First-principles data

formula, space group, method, result
Na2CaGeO4, Pmn21, r²SCAN, net magnetic moment 0.00 μB per formula unit
BaSr4O5, C2/m, r²SCAN, total spin moment per formula unit 0.00 μB